r2SCAN predicts that SmCrS<sub>3</sub> (Pnma, orthorhombic) has an electron mass (along b) of 0.35 m_e, an electron mass (along a) of 0.57 m_e and an electron mass (along c) of 0.82 m_e.
r2SCAN predicts that In<sub>3</sub>GaN<sub>4</sub> (Cm, monoclinic) has an electron mass (along b) of 0.057 m_e, an electron mass (normal to the bc plane) of 0.061 m_e and an electron mass (along c) of 0.064 m_e.
r2SCAN+rVV10 predicts that CdAl2Te2Se2 (P1) has an electron mass (at 12° from [1−10]) of 0.18 m_e, an electron mass (at 12° from [110]) of 0.19 m_e and an electron mass (at 6° from the normal to the ab plane) of 0.42 m_e.
r2SCAN gives Ba<sub>4</sub>Ru<sub>2</sub>WO<sub>12</sub> (R3m, rhombohedral) an electron mass (in the ab plane) of 2.0 m_e.
r2SCAN+rVV10 gives C15H11AgCl3N5O3 (P-1) an electron mass (at 17° from c) of 2.5 m_e, an electron mass (at 8° from a) of 7.4 m_e and an electron mass (at 18° from the normal to the ac plane) of 10 m_e.
r2SCAN predicts that Y<sub>4</sub>Ga<sub>2</sub>O<sub>9</sub> (P2<sub>1</sub>/c, monoclinic) has an electron mass (along b) of 0.48 m_e, an electron mass (along a) of 0.50 m_e and an electron mass (normal to the ab plane) of 0.52 m_e.
r2SCAN gives CsTm(SeO<sub>3</sub>)Cl<sub>2</sub> (P2<sub>1</sub>/c, monoclinic) an electron mass (along b) of 3.0 m_e and an electron mass (along a) of 4.3 m_e.
r2SCAN+rVV10 gives Fr<sub>2</sub>LiAs (Cmcm, orthorhombic) an electron mass (along a) of 0.15 m_e, an electron mass (along b) of 0.16 m_e and an electron mass (along c) of 0.16 m_e.
r2SCAN+rVV10 gives TlBaPS<sub>4</sub> (P2<sub>1</sub>/m, monoclinic) an electron mass (at 9° from [10−1]) of 0.51 m_e, an electron mass (along b) of 0.63 m_e and an electron mass (at 21° from the normal to the bc plane) of 0.83 m_e.
r2SCAN+rVV10 gives K<sub>2</sub>CrNp<sub>2</sub>S<sub>6</sub> (C2/m, monoclinic) an electron mass (along a) of 1.8 m_e and an electron mass (along b) of 3.4 m_e.
r2SCAN+U predicts that Li<sub>3</sub>V<sub>2</sub>O<sub>2</sub>(PO<sub>4</sub>)<sub>2</sub> (P-1, triclinic) has an electron mass (at 4° from c) of 1.2 m_e, an electron mass (at 24° from the normal to the bc plane) of 5.6 m_e and an electron mass (at 15° from [1−10]) of 30 m_e.
r2SCAN+rVV10 predicts that C<sub>11</sub>H<sub>8</sub>FNO (P-1, triclinic) has an electron mass (at 4° from a) of 11 m_e, an electron mass (at 5° from [111]) of 19 m_e and an electron mass (at 9° from [01−1]) of 31 m_e.
r2SCAN gives Na<sub>2</sub>(O<sub>2</sub>)Cl (C2/m, monoclinic) an electron mass (at 8° from a) of 3.2 m_e, an electron mass (along b) of 7.0 m_e and an electron mass (at 8° from the normal to the ab plane) of 37 m_e.
r2SCAN gives La(SeO<sub>3</sub>)F (P2<sub>1</sub>/m, monoclinic) an electron mass (at 15° from the normal to the bc plane) of 2.1 m_e, an electron mass (along b) of 2.8 m_e and an electron mass (at 15° from c) of 5.2 m_e.
r2SCAN+rVV10 predicts that C<sub>16</sub>H<sub>12</sub>N<sub>2</sub>S<sub>3</sub> (P-1, triclinic) has an electron mass (at 10° from [101]) of 6.1 m_e and an electron mass (at 14° from the normal to the ac plane) of 15 m_e.
r2SCAN+rVV10 gives C<sub>12</sub>H<sub>14</sub>ClNO<sub>2</sub>S (P-1, triclinic) an electron mass (at 5° from [110]) of 2.7 m_e, an electron mass (at 16° from [1−10]) of 12 m_e and an electron mass (at 5° from the normal to the ab plane) of 36 m_e.